Formula, Symmetry, Theory, Result
SrPbPI, Pmm2, rVV10, unit cell volume (Z = 1) 177.2 Å³; volume per atom 44.30 Å³
Cr2VWN4, P3m1, DFT (PBEsol), unit cell volume (8 atoms) 81.18 Å³; volume per atom 10.15 Å³
6H hexagonal perovskite RbMgCl3, -, r²SCAN+rVV10, unit cell volume (Z = 6) 750.3 Å³
BaZn2Ga2, P4/nmm, DFT (PBE), unit cell volume (10 atoms) 227.3 Å³
MgCuInS3, Cm, DFT-LDA, unit cell volume (Z = 2) 252.2 Å³
Co2ZnSi, P4/mmm, r2SCAN meta-GGA, unit cell volume 43.23 Å³; number of formula units Z 1
Sr4AmTi5O15, C2/m, r²SCAN+U, unit cell volume (Z = 2) 598.5 Å³
Sb3As5O12, P1, DFT-LDA, unit cell volume 298.6 Å³; number of atoms in the cell 20; volume per atom 14.93 Å³
ordered InAs0.4Sb0.6, Imm2, rMS-RPBEl, unit cell volume (20 atoms) 660.1 Å³
ordered In0.6Ga0.4Sb0.8As0.2, Imm2, PET-OMat-S (machine-learned potential), unit cell volume 649.6 Å³; number of atoms in the cell 20
Ge3C, R3m, GFN1-xTB (tight binding), unit cell volume (hexagonal axes) 223.3 Å³; number of atoms in the cell 12; volume per atom 18.61 Å³
SnO2, P6322, r2SCAN meta-GGA, unit cell volume 290.1 Å³; number of atoms in the cell 12